Calculated properties

When interstitial H at the SiO$_{2}$/Si(111) interface, graded model (0.65×10¹⁴ per cm²) is calculated with DFT (r2SCAN) (remark: another sort of site lies lower; includes band bending; an idealized interface; this method failed its lab check), the dopant-induced potential step at the SiO$_{2}$/Si interface (positive when SiO$_{2}$ bands rise relative to Si) is -0.30 eV.